When ZrNiAl4 (Cmcm) is calculated with DFT-r2SCAN, the unit cell volume is 379.4 Å³ and the number of formula units Z is 4.
We ran DFT-PBEsol on InAl₃N₄ (P3m1) and found that its unit cell volume is 93.18 Å³ and its number of formula units Z is 1.
We ran MACE-MPA-0 (machine-learned potential) on PtNiSi₂ (Pmn2₁) and found that its unit cell volume (Z = 2) is 110.4 Å³.
When NiAl (P3m1) is calculated with WC, the unit cell volume (6 atoms) is 75.28 Å³ and the volume per atom is 12.55 Å³.
When hematophanite (Pb₄Fe₃O₈Cl) is calculated with MACE-MPA-0 (machine-learned potential), the unit cell volume (Z = 1) is 250.4 Å³.
When TiZrSi₂O₈ (I4̄) is calculated with MACE-MPA-0 (machine-learned potential), the unit cell volume is 232.4 Å³, the number of formula units Z is 2 and the volume per atom is 9.685 Å³.
When Li₃Ga₂ (R3̄m) is calculated with DFT-PBEsol, the unit cell volume (hexagonal axes, Z = 3) is 225.1 Å³.
When CuScSe₂ (P6₃mc) is calculated with DFT-r2SCAN, the unit cell volume (Z = 2) is 167.3 Å³.
We ran LAK on AlPO₄ (Cmmm) and found that its unit cell volume (12 atoms) is 97.02 Å³.
When BeZn₄Se₅ (I4̄) is calculated with MACE-MPA-0 (machine-learned potential), the unit cell volume (20 atoms) is 447.5 Å³.
We ran mBEEF on NaCa₂PO (P4/mmm) and found that its unit cell volume is 95.51 Å³ and its number of atoms in the cell is 5.
We ran DFT-r2SCAN on β-Nb₂C (P3̄1m) and found that its unit cell volume is 126.4 Å³, its number of formula units Z is 3 and its volume per atom is 14.05 Å³.
We ran r²SCAN+rVV10 on Ge2TeS6 (C2) and found that its unit cell volume (Z = 4) is 897.5 Å³.
When RbBr₃ (P1̄) is calculated with B1WC, the unit cell volume is 342.6 Å³ and the number of formula units Z is 2.
We ran WC on h-ScN (P6₃/mmc) and found that its unit cell volume is 52.56 Å³ and its number of formula units Z is 2.
When Ta₂NbO₈ (C2/m) is calculated with r²SCANh, the unit cell volume (44 atoms) is 581.2 Å³.
When PtCoCuAl2 (Cm) is calculated with DFT-HSE06, the unit cell volume is 142.6 Å³ and the number of atoms in the cell is 10.
When Ca5Sb4 (Cmce) is calculated with r²SCAN+rVV10, the unit cell volume is 1089 Å³, the number of formula units Z is 4 and the volume per atom is 30.25 Å³.
When LiMnPO₄ (Pnma) is calculated with PBE+U, the unit cell volume (Z = 4) is 312.2 Å³ and the volume per atom is 11.15 Å³.
When Sc₃AlN₄ (P4̄3m) is calculated with DFT-PBEsol, the unit cell volume is 106.0 Å³, the number of formula units Z is 1 and the volume per atom is 13.25 Å³.
When Sr₂HfMoO₆ (Fm3̄m) is calculated with DFT-r2SCAN, the unit cell volume (Z = 4) is 528.0 Å³.
We ran r²SCAN+rVV10 on ScNiAl2 (Cmcm) and found that its unit cell volume is 250.2 Å³ and its number of formula units Z is 4.
When Ce₃Pd₄H₁₂ (Im3̄m) is calculated with DFT-r2SCAN, the unit cell volume is 420.3 Å³ and the number of atoms in the cell is 38.
When NaGaTe₂ (R3̄m) is calculated with DFT-PBEsol, the unit cell volume (hexagonal axes, 12 atoms) is 322.5 Å³.